Calculated properties

Calculations on the lanthanum nickel silicide La3NiSi3 [C2/m] with DFT-r2SCAN yield a states at the Fermi level per eV per atom of its element (La 5d) of 0.53, a states at the Fermi level per eV per atom of its element (La 4f) of 0.061, a states at the Fermi level per eV per atom of its element (Ni 3d) of 0.41 and a states at the Fermi level per eV per atom of its element (Si 3p) of 0.20.